r²SCAN predicts that Ti at the Al position in melt-quenched amorphous Al–O (40 at.% Al and 60 at.% O) (mean across sites) (remark: the same calculation in HSE06 failed its lab check; a learned potential made the glass) has a charge-state transition level (+/0) referenced to the VBM of 2.74 eV and a charge-state transition level (0/−) referenced to the VBM of 4.31 eV.
r²SCAN shifted to the HSE06 gap gives Pr2SiO4Te (P21/c) a refractive index (589 nm, 37° from c) of 2.29, a refractive index at 589 nm in a direction 42° from the a axis of 2.34 and a n (E ∥ b, λ = 589 nm) of 2.50.